{"formula": "MgZnGa2", "sg": "Cmcm", "xc": "r2SCAN", "Vzz at the Mg nucleus [×10²¹ V/m²]": -0.14, "asymmetry parameter of the electric field gradient at Mg": 0.89, "magnitude of the Mg quadrupole coupling constant [MHz]": 0.657, "highest NQR transition frequency for Mg [MHz]": 0.177, "Vzz at the Zn nucleus [×10²¹ V/m²]": 0.53, "asymmetry parameter of the electric field gradient at Zn": 0.32}